First-principles data

At the r²SCAN level, YOs2Si2 (No. 139) shows a mean atoms-in-molecules (AIM) charge on Y of 1.81 e, a mean atoms-in-molecules (AIM) charge on Os of -1.57 e and a mean atoms-in-molecules (AIM) charge on Si of 0.67 e.
According to r2SCAN+rVV10, Rb2(SH)I (No. 11) has a mean atoms-in-molecules (AIM) charge on Rb of 0.82 e, a mean atoms-in-molecules (AIM) charge on H of -0.11 e, a mean atoms-in-molecules (AIM) charge on S of -0.72 e and a mean atoms-in-molecules (AIM) charge on I of -0.81 e.
According to r²SCAN, Nb2VW2Mo4 (No. 12) has a mean atoms-in-molecules (AIM) charge on Nb of 0.42 e, a mean atoms-in-molecules (AIM) charge on V of 0.54 e, a mean atoms-in-molecules (AIM) charge on W of -0.34 e and a mean atoms-in-molecules (AIM) charge on Mo of -0.17 e.
At the r²SCAN level, Zr2Mo3Mn (R-3m) shows a mean atoms-in-molecules (AIM) charge on Zr of 1.38 e, a mean atoms-in-molecules (AIM) charge on Mo of -0.80 e and a mean atoms-in-molecules (AIM) charge on Mn of -0.35 e.
According to r²SCAN, LiPb2InO6 (No. 146) has a mean atoms-in-molecules (AIM) charge on Li of 0.91 e, a mean atoms-in-molecules (AIM) charge on Pb of 2.11 e, a mean atoms-in-molecules (AIM) charge on In of 1.94 e and a mean atoms-in-molecules (AIM) charge on O of -1.18 e.
According to r²SCAN, Li2AgAl (No. 216) has a mean atoms-in-molecules (AIM) charge on Li of 0.84 e, a mean atoms-in-molecules (AIM) charge on Ag of -1.89 e and a mean atoms-in-molecules (AIM) charge on Al of 0.20 e.
At the r²SCAN level, Y3Sc3CoIn2 (No. 189) shows a mean atoms-in-molecules (AIM) charge on Y of 1.37 e, a mean atoms-in-molecules (AIM) charge on Sc of 1.21 e, a mean atoms-in-molecules (AIM) charge on Co of -3.25 e and a mean atoms-in-molecules (AIM) charge on In of -2.25 e.
According to r²SCAN, Nd2As4O9 (No. 2) has a mean atoms-in-molecules (AIM) charge on Nd of 2.31 e, a mean atoms-in-molecules (AIM) charge on As of 1.76 e and a mean atoms-in-molecules (AIM) charge on O of -1.30 e.
According to r²SCAN, LiSrAuS2 (No. 13) has a mean atoms-in-molecules (AIM) charge on Li of 0.90 e, a mean atoms-in-molecules (AIM) charge on Sr of 1.55 e, a mean atoms-in-molecules (AIM) charge on Au of -0.14 e and a mean atoms-in-molecules (AIM) charge on S of -1.15 e.
At the r²SCAN level, Mg2IrPt (No. 123) shows a mean atoms-in-molecules (AIM) charge on Mg of 1.62 e, a mean atoms-in-molecules (AIM) charge on Ir of -1.67 e and a mean atoms-in-molecules (AIM) charge on Pt of -1.58 e.
According to r²SCAN, CaMg2Au4Al (R-3m) has a mean atoms-in-molecules (AIM) charge on Ca of 1.43 e, a mean atoms-in-molecules (AIM) charge on Mg of 1.59 e, a mean atoms-in-molecules (AIM) charge on Au of -1.59 e and a mean atoms-in-molecules (AIM) charge on Al of 1.75 e.
At the r²SCAN level, BaNbSbO6 (P-31c) shows a mean atoms-in-molecules (AIM) charge on Ba of 1.72 e, a mean atoms-in-molecules (AIM) charge on Nb of 2.87 e, a mean atoms-in-molecules (AIM) charge on Sb of 3.06 e and a mean atoms-in-molecules (AIM) charge on O of -1.27 e.
At the r2SCAN+rVV10 level, TlSrSbI6 (No. 149) shows a mean atoms-in-molecules (AIM) charge on Tl of 0.63 e, a mean atoms-in-molecules (AIM) charge on Sr of 1.54 e, a mean atoms-in-molecules (AIM) charge on Sb of 1.08 e and a mean atoms-in-molecules (AIM) charge on I of -0.54 e.
At the r²SCAN level, potassium octafluororhenate(VI) (K2ReF8) (No. 62) shows a mean atoms-in-molecules (AIM) charge on K of 0.92 e, a mean atoms-in-molecules (AIM) charge on Re of 3.24 e and a mean atoms-in-molecules (AIM) charge on F of -0.64 e.
According to r²SCAN, Sr3SmRhO6 (No. 167) has a mean atoms-in-molecules (AIM) charge on Sr of 1.58 e, a mean atoms-in-molecules (AIM) charge on Sm of 2.02 e, a mean atoms-in-molecules (AIM) charge on Rh of 1.18 e and a mean atoms-in-molecules (AIM) charge on O of -1.33 e.
According to r²SCAN, Rh2PtBi4 (Fdd2) has a mean atoms-in-molecules (AIM) charge on Rh of -0.49 e, a mean atoms-in-molecules (AIM) charge on Pt of -0.77 e and a mean atoms-in-molecules (AIM) charge on Bi of 0.44 e.